First-principles data

| crystal | space group | system | functional | rate at which polar phonons scatter holes in the pure crystal at 600 K [per ps] | Seebeck coefficient with 10¹⁹ holes per cm³ at 600 K by AMSET [μV/K] |
|---|---|---|---|---|---|
| AuInSb8Zn2 | #4 | temperature: 600, bands: hse06, carriers: holes, doping: 19 | AMSET without the carriers' screening of phonons (r2SCAN's bands fitted to HSE06's, with spin-orbit coupling) | 14.3 | 315 |